Calculated properties

crystal, space group, theory, volume of the unit cell [Å³], number of atoms in the cell
ordered W0.8Mo0.2, Fmmm, DFT-PBE, 321.9, 20